First-principles data

Crystal, Symmetry, System, Theory, Remark, Result, expt.
NbRuTa₂, "P4/mmm, #123", ruthenium-99 Mössbauer spectra, r²SCAN, -, Ru isomer shift relative to Ru metal 0.01 mm/s; Ru Mössbauer quadrupole coupling constant e²qQ 0.73 mm/s; electric field gradient V_zz at Ru 9.39 ×10²¹ V/m²; Ru quadrupolar asymmetry parameter η_Q 0.00, -
AtSY, "P2₁/m, #11", fixed BiSAt cell, GGA-PBEsol, without LO-TO splitting, ω_max(Γ) 275 1/cm, -
Cu₂O₄Zn, "I4₁/a, #88", -, r²SCAN, -, m*_DOS (electrons) 6.3 mₑ; effective density of states at the conduction band edge at 300 K 4e+20 cm^-3; energy separation to the next conduction band 0.13 eV; hole mass 2.8 mₑ; m_dh* 3.8 mₑ; effective density of states in the valence band at 300 K 1.8e+20 cm^-3, -
AgGaTe₂, "P2₁/c, #14", -, r²SCAN+rVV10, -, E_hull 44 meV per atom; cohesive energy (E_coh) 3.06 eV/atom; calculated density 6.12 g cm⁻³; formation energy with SOC -0.250 eV/atom, "AgGaTe2 (I-42d): cohesive energy = 2.81 eV per atom (heat of atomization), formation enthalpy = -140.2 kJ/mol, or -0.3633 eV/atom; AgGaTe2 (chalcopyrite, I-42d): density = 6.05 g/cm³ (X-ray)"
Cs₂KO₇RbV₂, "C2/m, #12", -, r²SCAN, -, E_hull 0.0 meV per atom; cohesive energy (E_coh) 4.96 eV/atom; calculated density 3.88 g cm⁻³, -
Al₂InSc₅, "I4/mcm, #140", "In_{Sc}× (12-fold site), 32-atom host supercell", r²SCAN, -, mean outward relaxation of the nearest neighbours around the defect 0.005 angstrom; largest displacement of a host atom 0.126 angstrom, -
AgZr₃, "P6̄m2, #187", -, r²SCAN, -, "density of states N(E) averaged over approximately E_F ± 0.2 eV 1.001 states/eV per atom; average v_F 3.391 10⁵ m/s; orientationally averaged unscreened plasma frequency 4.211 eV; intraband plasma frequency ω_p (E ∥ ab) 4.198 eV; bare c-axis plasma frequency ω_p,c 4.237 eV; orientation-averaged ρλ product 11.47 10⁻¹⁶ Ω m²", -
Bi₃MnNi₂O₁₅P₃, "P1̄, #2", -, r²SCAN+U, -, shear modulus of elasticity 42 GPa; Young's modulus E 107 GPa, -
zinc-blende ZnSe, F-43m, Cl on Se's site next to a vacancy of Se, HSE, shallow levels aren't counted, maximum stable charge 3 e, -
Ag₃O₄P, "P3̄m1, #164", under uniaxial strain of +0.5% in the [112̄0] direction, r²SCAN, -, "elastic strain energy 0.075 meV per atom; uniaxial stress (+ tensile, − compressive) 0.355 GPa", -
Rb2CuBr2Cl2, Cmce, -, r²SCAN+rVV10, -, net magnetization 0.00 Bohr magnetons per atom, -
AlGe₂Ru₃Sc₃, "P6̄2m, #189", -, r²SCAN, -, plasma frequency ω_p 3.01 eV; √⟨v_F²⟩ 3.83 ×10⁵ m/s; interconnect figure of merit ρλ 21.9 ×10⁻¹⁶ Ω m²; min. plasma freq. 1.15 eV; maximum plasma energy ħω_p 4.95 eV; ρ_0λ along the best axis 8.44 ×10⁻¹⁶ Ω m², -